Formula  Symmetry  Case  Functional  Electron effective mass [electron masses]
ScInSe3  Cmc2_1  -  r2SCAN+D3(BJ)  0.47
RbUV2O8  P-3m1  -  r2SCAN+U  1.80
Li2HgGeTe2S2  C2  -  PBEsol  0.51
CsTl2AlF6  R-3m  -  r2SCAN  0.62
Cu2CaSiS3Se  Cm  -  PBEsol  0.30
C24H23NO5S  P1  -  r2SCAN+rVV10  7.00
Ba2SnTe4  P2_1/c  -  r2SCAN+rVV10  0.76
BiMnVO5  P-1  -  r2SCAN+U  4.20
Mn2HfTiO6  R3  -  r2SCAN+U  4.70
SnGe5N8  F-43m  on the lattice of SnSi5N8  GLLB-SC  0.41
KCu2F5  C2/c  -  r2SCAN  7.50